DFT results

tetragonal Ba3ZnON2 (No. 123) by r²SCAN → frequency of the highest polar LO mode 719 cm⁻¹
monoclinic Hf2TiS6 (No. 12) by r2SCAN and r2SCAN+rVV10 → frequency of the highest polar LO mode 363 cm⁻¹